First-principles data

Within GGA-PBEsol, LuCoC2 (space group Amm2) (sheared by +1.5% between the [001] and [010] axes) is found to have a D(E) averaged from about 0.2 eV below to about 0.2 eV above EF of 0.397 states/eV per atom, a strain energy of 1.163 meV/atom and a shear stress τ of 2.259 GPa.
Within r2SCAN shifted to the HSE06 gap, KCaLaH6 (space group P-6) is found to have an E_onset (direct absorption, α = 1/μm) of 4.35 eV, a computed absorption threshold measured from the band-gap energy of 0.26 eV, an E_onset (direct absorption, α = 10/μm) of 4.38 eV, a direct absorption coefficient at 589 nm of 0.00 per μm and a theoretical maximum power conversion efficiency of a 0.5 μm thick solar cell from direct absorption of 0.0 %.
Na3CeSb2Te6 (space group C2/m) was studied in r2SCAN+rVV10 shifted to the HSE06 gap, where its refractive index at 589 nm normal to the ab plane equals 3.25, its index of refraction along b at a wavelength of 589 nm equals 3.80 and its a-axis refractive index at 589 nm equals 3.82.
Within r2SCAN+rVV10, C7H6HgI2N2 (space group P2_1/c) is found to have an average partial charge on mercury by Bader partitioning of 0.55 e, an average partial charge on carbon by Bader partitioning of 0.26 e, an average partial charge on nitrogen by Bader partitioning of -1.32 e, an average partial charge on hydrogen by Bader partitioning of 0.15 e and an average partial charge on iodine by Bader partitioning of -0.32 e.
Within r2SCAN+U+rVV10, CoHF3 (space group P2_1/c) is found to have an AFM–PM transition temperature TN of 8.4 K, a magnetic transition temperature (MFA) of 20 K and a Weiss constant θ of -24 K.
Na2NiGaF7 (space group Imma) was studied in r2SCAN+U, where its average partial charge on sodium by Bader partitioning equals 0.92 e, its average partial charge on nickel by Bader partitioning equals 1.50 e, its average partial charge on gallium by Bader partitioning equals 2.20 e and its average partial charge on fluorine by Bader partitioning equals -0.79 e.
Rb3Ce2PuSe6 (space group C2/m) was studied in r2SCAN+rVV10, where its energy above the convex hull equals 0.0 meV/atom, its energy of cohesion equals 4.54 eV atom⁻¹ and its D_calc equals 5.34 g/cc.
α-magnesium antimonide (lattice parameters and atomic positions from r2SCAN+rVV10) was studied in HSE, where its computed VBM–CBM gap equals 0.61 eV. As measured, it has a band gap of 0.8 eV.
Within r2SCAN with HSE06 band edges, H_i in ZnTaO3F (space group P-1) (growth conditions giving the lowest defect formation energy) is found to have a ΔEf(q = +1) with the Fermi energy at the VBM of -2.52 eV, a ΔEf(q = 0) with the Fermi energy at the VBM of 2.41 eV and a ΔEf(q = -1) with the Fermi energy at the VBM of 6.26 eV.
Within r2SCAN+rVV10, hexagonal PtSb(10-10) with a pyrite CoS2(100) overlayer is found to have a work per unit area to separate the interface into two free surfaces of 0.61 J m-2, a minimum atom–atom distance between film and substrate of 2.75 Å and a junction contact potential of 0.19 eV.
Within r2SCAN+rVV10 and r2SCAN, Ba2LaAlS5 (space group Cmc2_1) is found to have an elastic modulus c44 of 18.6 GPa, an elastic modulus c55 of 36.3 GPa and an elastic modulus c66 of 27.5 GPa.
Within r²SCAN, Zr3Cu4 (space group I4/mmm) is found to have a reflectance at 450 nm of 57 %, a reflectance at 550 nm of 55 %, a reflectance at 633 nm of 55 % and a reflectance at 650 nm of 56 %.